DFT results

Calculations on CoWO3(SeO4) (P21) with r²SCAN+U+rVV10 yield a unit cell volume of 1030 Å³, a number of formula units Z of 8 and a volume per atom of 12.87 Å³.
With r²SCAN+rVV10+SOC, we obtain for the zirconium gold bromide ZrAuBr6 (P-1) a cell volume (Z = 1) of 233.7 Å³.
With PET-OMAD-S+D3(BJ) (machine-learned potential), we obtain for CaBrCl (P2/m) a cell volume (Z = 2) of 173.6 Å³ and a volume per atom of 28.94 Å³.
With PET-OMat-S+D3(BJ) (machine-learned potential), we obtain for Sr2SSe (P4/mmm) a volume of the conventional unit cell (4 atoms) of 114.0 Å³.
Calculations on TiMoS2Te2 (P-6m2) with rev-vdW-DF2 yield a unit-cell volume of 129.8 Å³, a number of formula units Z of 1 and a volume per atom of 21.64 Å³.
With PET-MAD-S 1.6 (machine-learned potential), we obtain for the strontium mercury fluoride SrHgF3 (R3c) a cell volume V (hexagonal axes) of 569.3 Å³ and a number of formula units Z of 6.
With GGA-PBEsol, we obtain for AgCuAlInTe4 (I-4) a unit cell volume of 475.8 Å³ and a number of atoms in the cell of 16.
With GGA-PBE, we obtain for hexagonal CdSe a unit cell volume of 119.0 Å³, a number of formula units Z of 2 and a volume per atom of 29.75 Å³.
Calculations on the yttrium aluminum oxide YAlO3 (Pnma) with r²SCAN yield a cell volume V of 203.6 Å³ and a number of atoms in the cell of 20.
With BEEF-vdW, we obtain for intermetallic Pt3Au6ZnHg2 (Cmm2) a unit cell volume (Z = 2) of 440.1 Å³.
Calculations on intermetallic Ag5CuSn2 (Pmm2) with GGA-PBEsol yield a volume of the conventional unit cell of 139.9 Å³, a number of atoms in the cell of 8 and a volume per atom of 17.49 Å³.
With MS-B86bl, we obtain for intermetallic WRuIr2 (P4/mmm) a cell volume V of 56.72 Å³, a number of atoms in the cell of 4 and a volume per atom of 14.18 Å³.